Within DFT (r2SCAN), K₂Sn(NH₂)₆ (R3̄) is found to have a dimensionless Fröhlich coupling strength for electrons of 2.24, a polaron binding energy for electrons of 100 meV, a polaron-renormalized electron effective mass of 0.70 m_0, a Fröhlich α (holes) of 8.15 and a mean LO phonon frequency ωLO of 43 meV.
Sr₂MgBiSb (Cmc2₁) was studied in r2SCAN+rVV10 and r2SCAN, where its dimensionless Fröhlich coupling strength for electrons equals 0.731, its polaron binding energy for electrons equals 14 meV, its polaron-renormalized electron effective mass equals 0.35 m_0, its Fröhlich α (holes) equals 0.816, its binding energy of the hole polaron equals 16 meV and its m* (hole polaron) equals 0.46 m_0.
YO(OH) (P2₁/m) was studied in DFT (r2SCAN), where its dimensionless Fröhlich coupling strength for electrons equals 2.42, its polaron binding energy for electrons equals 161 meV, its polaron-renormalized electron effective mass equals 0.83 m_0, its Fröhlich α (holes) equals 4.68, its binding energy of the hole polaron equals 324 meV and its mean LO phonon frequency ωLO equals 64 meV.
Within DFT (r2SCAN), Ca2MgP2 (Cmc21) is found to have a dimensionless Fröhlich coupling strength for electrons of 0.938, a polaron binding energy for electrons of 38 meV, a polaron-renormalized electron effective mass of 0.49 m_0, a Fröhlich α (holes) of 1.34, a binding energy of the hole polaron of 54 meV and a m* (hole polaron) of 1.2 m_0.
SrTaSbO₆ (P3̄1c) was studied in DFT (r2SCAN), where its dimensionless Fröhlich coupling strength for electrons equals 3.49, its polaron binding energy for electrons equals 213 meV and its mean LO phonon frequency ωLO equals 62 meV.
CaAg₂S₂ (P3̄m1) was studied in DFT (r2SCAN), where its dimensionless Fröhlich coupling strength for electrons equals 0.817, its polaron binding energy for electrons equals 27 meV, its polaron-renormalized electron effective mass equals 0.24 m_0 and its mean LO phonon frequency ωLO equals 32 meV.
Within r2SCAN+rVV10 and r2SCAN, K₂SiAs₂ (Ibam) is found to have a dimensionless Fröhlich coupling strength for electrons of 1.64, a polaron binding energy for electrons of 38 meV, a polaron-renormalized electron effective mass of 1.1 m_0, a Fröhlich α (holes) of 1.96, a binding energy of the hole polaron of 45 meV and a m* (hole polaron) of 1.5 m_0.
CaTiTeO₆ (P312) was studied in DFT (r2SCAN), where its dimensionless Fröhlich coupling strength for electrons equals 2.66, its polaron binding energy for electrons equals 193 meV, its polaron-renormalized electron effective mass equals 1.6 m_0, its Fröhlich α (holes) equals 6.60 and its mean LO phonon frequency ωLO equals 72 meV.
defect chalcopyrite HgGa2Se4 (I-4) was studied in r2SCAN+rVV10 and r2SCAN, where its dimensionless Fröhlich coupling strength for electrons equals 0.516, its polaron binding energy for electrons equals 10 meV, its polaron-renormalized electron effective mass equals 0.15 m_0, its Fröhlich α (holes) equals 1.01, its binding energy of the hole polaron equals 20 meV and its m* (hole polaron) equals 0.71 m_0.
Within DFT (r2SCAN), NdOF (Pnma) is found to have a dimensionless Fröhlich coupling strength for electrons of 3.92, a polaron binding energy for electrons of 228 meV, a polaron-renormalized electron effective mass of 3.3 m_0, a Fröhlich α (holes) of 4.39, a binding energy of the hole polaron of 258 meV and a m* (hole polaron) of 5.3 m_0.
MgAgP (F4̄3m) was studied in DFT (r2SCAN), where its dimensionless Fröhlich coupling strength for electrons equals 0.178, its polaron binding energy for electrons equals 6.3 meV, its polaron-renormalized electron effective mass equals 0.067 m_0, its Fröhlich α (holes) equals 0.465, its binding energy of the hole polaron equals 16 meV and its m* (hole polaron) equals 0.48 m_0.
BaNb2N4 (Cc) was studied in DFT (r2SCAN), where its dimensionless Fröhlich coupling strength for electrons equals 2.29, its polaron binding energy for electrons equals 143 meV, its polaron-renormalized electron effective mass equals 2.9 m_0, its Fröhlich α (holes) equals 3.13 and its binding energy of the hole polaron equals 195 meV.